Computed values

1. Co3Ga4Mg2 (Fmmm): DFT-r2SCAN (remark: elastically unstable) C44 49.8 GPa, C55 -19.1 GPa, C66 63.5 GPa
2. Y2V3O9 (P21): r2SCAN+U C44 116 GPa, C55 92.2 GPa, C66 83.4 GPa, C15 0.6 GPa, C25 -0.4 GPa, C35 -3.2 GPa
3. Bi2NbO5F (Pca21): DFT-r2SCAN C44 40.0 GPa, C55 44.1 GPa, C66 53.8 GPa
4. Mn2P12W (C2/c): DFT-r2SCAN C44 123 GPa, C55 155 GPa, C66 137 GPa, C15 10.5 GPa, C25 11.3 GPa, C35 -7.2 GPa
5. RhSi2Y2 (C2/m): DFT-r2SCAN C46 -0.7 GPa
6. AgBiO2 (P21/m): r2SCAN+rVV10 C44 24.1 GPa, C55 19.1 GPa, C66 13.5 GPa, C15 16.8 GPa, C25 -5.3 GPa, C35 -14.5 GPa
7. α-Mg2O7V2 (P21/c): DFT-r2SCAN C11 176 GPa, C12 60.9 GPa, C13 62.5 GPa, C22 181 GPa, C23 73.8 GPa, C33 178 GPa
8. CaCl18Cs2Ta6 (R-3): DFT-r2SCAN C11 38.0 GPa, C12 10.3 GPa, C13 15.8 GPa, C33 49.4 GPa, C44 16.8 GPa, C14 -2.2 GPa
9. La2CuScTe5 (Cmc21): r2SCAN+rVV10 C44 26.1 GPa, C55 39.1 GPa, C66 31.0 GPa
10. InIr4La8 (C2/m): DFT-r2SCAN C46 1.0 GPa
11. C4F9KO3S (P-1): r2SCAN+rVV10 C24 -1.6 GPa, C25 1.2 GPa, C26 -2.6 GPa, C34 2.8 GPa, C35 -0.3 GPa, C36 2.4 GPa
12. RbCdB3O6 (C2/c): DFT-r2SCAN C46 -6.3 GPa
13. CuGaO2 (Pna21): DFT-r2SCAN C11 86.5 GPa, C12 63.7 GPa, C13 22.3 GPa, C22 255 GPa, C23 50.5 GPa, C33 93.7 GPa
14. ErFeO3 (Pnma): r2SCAN+U C44 87.4 GPa, C55 87.9 GPa, C66 122 GPa
15. MnNi12Zn3 (P4/mmm): DFT-r2SCAN C11 247 GPa, C12 160 GPa, C13 162 GPa, C33 241 GPa, C44 125 GPa, C66 126 GPa
16. MgCd(NO2)4·2H2O (C2/c): DFT-r2SCAN C11 33.8 GPa, C12 18.8 GPa, C13 17.5 GPa, C22 38.7 GPa, C23 23.6 GPa, C33 47.2 GPa
17. AuGeSe3 (C2/m): r2SCAN+rVV10 C44 14.5 GPa, C55 5.2 GPa, C66 6.4 GPa, C15 3.8 GPa, C25 1.0 GPa, C35 -2.4 GPa
18. CoIn8Sc2 (P4/mmm): DFT-r2SCAN C11 129 GPa, C12 44.9 GPa, C13 48.2 GPa, C33 125 GPa, C44 27.7 GPa, C66 35.2 GPa
19. Au2CuMg2Sc2Zn (P-4m2): DFT-r2SCAN C11 160 GPa, C12 40.7 GPa, C13 80.3 GPa, C33 119 GPa, C44 61.0 GPa, C66 21.3 GPa
20. Ge6Rh7Ti4 (Im-3m): DFT-r2SCAN C11 311 GPa, C12 134 GPa, C44 88.6 GPa
21. RuTaTe4 (Pmn21): r2SCAN+rVV10 C44 5.6 GPa, C55 21.5 GPa, C66 29.9 GPa
22. Be2Cl6Te7 (Pnnm): r2SCAN+rVV10 C11 45.1 GPa, C12 12.6 GPa, C13 19.6 GPa, C22 30.3 GPa, C23 11.1 GPa, C33 42.0 GPa
23. O24P6Ta3V (P1): r2SCAN+U C24 8.0 GPa, C25 -2.7 GPa, C26 -1.2 GPa, C34 -0.3 GPa, C35 -0.9 GPa, C36 0.5 GPa
24. NiSeTe2Y4 (P2/m): r2SCAN+rVV10 C46 13.3 GPa